DFT results

PBEsol predicts that Cu₂FePt (P4/mmm, tetragonal) has a unit cell volume (Z = 1) of 49.96 Å³ and a volume per atom of 12.49 Å³.
r2SCAN+D3(BJ)-ATM gives Na₇O₆Sb (R3, rhombohedral) a unit cell volume (hexagonal axes, Z = 3) of 535.3 Å³ and a volume per atom of 12.74 Å³.
r2SCAN gives PtSiTi (F4̄3m, cubic) a unit cell volume of 202.3 Å³ and a number of atoms in the cell of 12.
r2SCAN predicts that GeSiW (P4/nmm, tetragonal) has a cell volume of 89.94 Å³, a number of atoms in the cell of 6 and a volume per atom of 14.99 Å³.
r2SCAN gives BeNi₃S₄ (P4̄m2, tetragonal) a unit cell volume (8 atoms) of 122.9 Å³.
r2SCAN+rVV10 predicts that Cl₇K₂RbSn₂ (Imm2, orthorhombic) has a cell volume of 799.4 Å³, a number of formula units Z of 2 and a volume per atom of 33.31 Å³.
r2SCAN predicts that AuInSe₂ (I4̄2m, tetragonal) has a cell volume V of 462.9 Å³ and a number of atoms in the cell of 16.
r2SCAN gives Ba2ZrSnN4 (I-4) a unit cell volume (Z = 2) of 306.9 Å³ and a volume per atom of 19.18 Å³.